Crystal & Symmetry & Functional & Result \\
\hline
CuPd2Ta & P4/mmm, #123 & r2SCAN+SOC & unit cell volume 58.72 Å³; number of atoms in the cell 4; volume per atom 14.68 Å³ \\
Ac2C2N & C2/m, #12 & r2SCAN & unit cell volume 199.4 Å³; number of atoms in the cell 10 \\
langasite-type BNGS & - & r2SCAN & unit cell volume 328.2 Å³; number of atoms in the cell 23; volume per atom 14.27 Å³ \\
L12 Au3Pd & Pm-3m, #221 & EAM (force field) & unit cell volume 65.57 Å³; number of formula units Z 1 \\
ScTi7 & P-6m2, #187 & PET-OMAD-S (machine-learned potential) & unit cell volume (8 atoms) 138.8 Å³ \\
CrV & Imma, #74 & MACE-MPA-0 (machine-learned potential) & unit cell volume 99.54 Å³; number of atoms in the cell 8 \\
manganese niobate (MnNb2O6) & C2/m, #12 & r2SCAN & unit cell volume (Z = 2) 227.7 Å³ \\
B3Ca4NdO10 & Cm, #8 & r2SCAN+rVV10 & unit cell volume 452.9 Å³; number of atoms in the cell 36 \\